Simulation summary

Compound & Space group & Functional & Spin polarisation at the Fermi level [%] \\
\hline
Cs2Cu3PaCl12 & R-3m & r2SCAN+U+rVV10 & -49 \\
Ba₄PuRu₃O₁₂ & R3̄m & DFT (r2SCAN) & 100 \\
La₂Zn₂Ga & Cmmm & DFT (r2SCAN) & -2 \\